Calculated properties

At the HSEsol level, ZnInAlTe4 in I-4 shows a total magnetic moment of 0.00 μB per formula unit.
According to r²SCAN, cubic SrPt<sub>3</sub>Rh<sub>4</sub>O<sub>12</sub> in #204 has a total magnetic moment of 1.70 μB per formula unit.
According to r2SCAN+rVV10, tetragonal ErVO<sub>4</sub> in #88 (remark: 4f moments left out) has a total magnetic moment of 0.00 μB per formula unit.
According to BEEF-vdW, FeIr2Mg3 in P4/mmm (remark: not the ground state) has a total magnetic moment of 2.84 μB per formula unit.
At the WC level, orthorhombic Pt<sub>3</sub>Ni in #47 shows a total magnetic moment of 1.26 μB per formula unit.
According to WC, monoclinic KFeSSe in #9 (remark: not the ground state) has a total magnetic moment of 2.66 μB per formula unit.
At the r2SCAN+U level, rhombohedral ZnNi<sub>4</sub>NbO<sub>8</sub> in #160 shows a total magnetic moment of 3.00 μB per formula unit.
According to r²SCAN, L10 FeCo in #123 has a total magnetic moment of 4.81 μB per formula unit.